crystal & space group & method & remark & result \\
\hline
PtTiSi & Pnma & r2SCAN+SOC & The undoped crystal's own electrons and holes change the coefficient by 10 μV/K or more up to 10²¹ per cm³ at 300 K, up to 10²¹ at 600 K and up to 10²¹ at 900 K, and the second set's often at heavier doping and lower temperature too. Those values hang on the overlap, and on giving electrons and holes the same relaxation time. HSE06 gives these bands no gap & 300 K conductivity-to-relaxation-time ratio (undoped) 20 ×10¹⁸ per Ω m s; 600 K conductivity-to-relaxation-time ratio (undoped) 27 ×10¹⁸ per Ω m s; 900 K conductivity-to-relaxation-time ratio (undoped) 34 ×10¹⁸ per Ω m s \\
ZrPdF$_6$ & R$\bar{3}$ & DFT-r2SCAN & - & bulk elastic modulus 12 GPa \\